Calculated properties

crystal; symmetry; method; result
WPt2Se4Te2; Cm; rev-vdW-DF2; cell volume V (Z = 2) 425.6 Å³
Ca3Ga; No. 225; DFT-PBEsol; "volume of the unit cell 465.7 Å³; number of atoms in the cell 16; volume per atom 29.10 Å³"
Ni4ZrTi3; No. 139; DFT-PBEsol; "cell volume V 440.8 Å³; number of formula units Z 4"
Al4N3P; P3m1; MACE-MPA-0 (machine-learned potential); unit-cell volume (8 atoms) 102.5 Å³
BaBe2N2; No. 140; mBEEF; unit-cell volume (20 atoms) 268.8 Å³
Tl3InSc4O8; No. 6; DFT-PBEsol; "unit-cell volume 277.5 Å³; number of atoms in the cell 16; volume per atom 17.34 Å³"
SiTe3O; Cm; rev-vdW-DF2; "unit cell volume 521.2 Å³; number of formula units Z 4"
Ge4SSe2Te; No. 160; PBE0; "conventional cell volume (hexagonal axes) 574.6 Å³; number of formula units Z 3; volume per atom 23.94 Å³"
ZrNiP; No. 187; DFT-r2SCAN; conventional cell volume (3 atoms) 44.19 Å³
AuCuIn2Sn4; No. 156; DFT-PBEsol; "conventional cell volume 192.8 Å³; number of formula units Z 1"
TaRh5Zn4; No. 123; DFT-r2SCAN; unit cell volume (Z = 1) 139.3 Å³
Ti2WNiSi4; No. 6; MACE-MPA-0 (machine-learned potential); "conventional cell volume 110.8 Å³; number of formula units Z 1"